DFT results

According to DFT-r2SCAN, monoclinic Ti2Nb2Ge7Si (C2, no. 5) has a unit-cell parameter a of 8.807 angstrom, a cell parameter along the b axis of 8.630 angstrom and a c-axis lattice parameter of 4.981 angstrom. At the DFT-r2SCAN level, cubic RuIrZnGa (F-43m, no. 216) shows a stiffness coefficient c11 of 321 GPa, a stiffness coefficient c12 of 185 GPa and a stiffness coefficient c44 of 126 GPa. At the r²SCAN shifted to the HSE06 gap level, rhombohedral Nb4SiSe8 (R3m, no. 160) shows a calculated energy difference ΔE (absorption onset minus band gap) of 0.20 eV, an optical absorption edge at 10 μm⁻¹ (direct transitions only) of 1.61 eV, an optical absorption coefficient for vertical transitions at a wavelength of 589 nm of 29 per μm and a theoretical maximum power conversion efficiency of a 0.5 μm thick solar cell from direct absorption of 24.3 %. According to r²SCAN+U, cubic MgVO2 (Fd-3m, no. 227) (temperature: 300 K) has a median MFP of heat-carrying phonons of 150 nm, a median velocity of the phonons responsible for heat conduction of 4.6 km s⁻¹ and a median phonon lifetime (heat-carrying modes) of 35 ps. At the r²SCAN+U level, CaMg6NiO8 (P4/mmm) shows a ΔE to next VB (same spin) of 0.12 eV. According to DFT-r2SCAN, Y4CoPt (C2/c) has a DOS(EF) (with SOC) of 0.68 per eV per atom and an E_coh (SOC) of 4.82 eV per atom. At the DFT-r2SCAN level, monoclinic Zr2B (C2/m, no. 12) shows a shear elastic modulus of 75.2 GPa, an elastic modulus of 188 GPa, a Poisson's coefficient ν of 0.25, a mass per unit volume of 6.31 g/cm3, a bulk modulus of elasticity of 126 GPa and an AU of 0.30. At the DFT-r2SCAN level, tetragonal WFeAl (I4mm, no. 107) shows a CIE L* of 77, an a* of 0.00, a CIE 1976 b* coordinate of -1 and a C* of 1. At the r²SCAN+rVV10 level, Hg3RuO2F6 (P-3m1) shows an E_hull of 104 meV per atom, a cohesive energy Ec of 3.11 eV per atom, a mass per unit volume of 7.05 g/cm3 and a heat of formation with spin-orbit effects included of -1.437 eV per atom. According to PET-OMat-S (machine-learned potential), trigonal ReFePd (P3m1, no. 156) (remark: not the ground state) has a bulk modulus K of 187 GPa. At the r²SCAN+rVV10 with HSE06 band edges level, PtF4(100) grown on Fe2O3(01-12) shows a valence band lineup (film measured from the substrate) of -0.511 eV and a conduction band lineup (film measured from the substrate) of -0.652 eV. According to DFT-HSE06, Ba3NiRuSbO9 (P-3m1) has a calculated minimum vertical gap between the valence and conduction bands of 2.67 eV. According to PET-OMat-S (machine-learned potential), trigonal Ga2Al2AsSb3 (P3m1, no. 156) has a min. optical phonon freq. at Γ (imag. as negative) of 38.74 1/cm, a mean κ_lat (T = 300 K) of 16.55 W/m·K, a lattice thermal conductivity perpendicular to the c axis at 300 K of 17.55 W/m·K, a lattice thermal conductivity κL along c at 300 K of 14.56 W/m·K and an average lattice thermal conductivity of the isotopically pure crystal at 300 K of 16.78 W/m·K. At the DFT-PBEsol level, monoclinic Y4N2S2Se (C2/m, no. 12) shows a direction-averaged hole mass mh (harmonic mean) of 0.614 m0, a Voigt–Reuss–Hill shear modulus of 44.67 GPa, a polycrystalline Young's modulus (Hill) of 113.3 GPa, a νH of 0.268 and a longitudinal sound velocity vl (polycrystalline) of 5.542 km s⁻¹. At the r²SCAN + SOC level, holes in CsAlCl4 (Pnma) (remark: The holes are so heavy that they may hop rather than move in bands, which the calculation assumes) shows a Seebeck coefficient (1e+18 cm⁻³ doping, 900 K) of 819 uV/K, a Seebeck coefficient (1e+19 cm⁻³ doping, 900 K) of 620 uV/K, a Seebeck coefficient (1e+20 cm⁻³ doping, 900 K) of 422 uV/K and a Seebeck coefficient (1e+21 cm⁻³ doping, 900 K) of 226 uV/K. At the r²SCAN+rVV10 with HSE06 band edges level, Ca3PN(110) grown on AlTaO4(010) shows a valence band lineup (film measured from the substrate) of 3.72 eV and a conduction band lineup (film measured from the substrate) of 0.36 eV. According to r²SCAN+rVV10, InP(110) with a NbAs(001) overlayer has a smallest cross-interface atomic separation of 2.53 angstrom. According to r²SCAN+rVV10, trigonal K2ZrAs2S6 (P-3, no. 147) has an E_hull of 0.0 meV per atom, a cohesive energy Ec of 4.02 eV per atom and a mass per unit volume of 3.04 g/cm3. At the r²SCAN+rVV10 with HSE06 band edges level, a germanium-on-tellurium antisite defect in tetragonal Ga2GeTe (I-42d, no. 122) (remark: further charges may be stable) shows a (-/2-) defect level above the top of the valence band of 0.13 eV and a (-/2-) defect level below the bottom of the conduction band of 1.00 eV. According to HSEsol, monoclinic TiVTa2C4 (P2/m, no. 10) has a volume per atom of 10.0 Å3/atom. According to r²SCAN+rVV10, R-3m PdCoO2(0001) on I4/mcm Ta5Ge3(101) has an ideal work of separation (W_sep) of 5.14 J m⁻², a smallest cross-interface atomic separation of 2.42 angstrom and a contact potential across the interface of 0.116 eV. At the DFT-r2SCAN level, CmB3O6 (C2/c) shows an average Bader charge of Cm of 2.27 e, an average partial charge on boron by Bader partitioning of 2.44 e and an average partial charge on oxygen by Bader partitioning of -1.60 e. At the DFT-PBEsol level, rhombohedral Ti2Se3 (R-3c, no. 167) (+1% biaxial strain in (0001), no Poisson relaxation) shows a min. optical phonon freq. at Γ (imag. as negative) of 84.87 1/cm. According to DFT-r2SCAN, MoPt2 (I4/mmm) has a reflectivity at 450 nm of 57 %, a reflectivity at 550 nm of 63 %, a reflectivity at 633 nm of 69 % and a reflectivity at 650 nm of 69 %.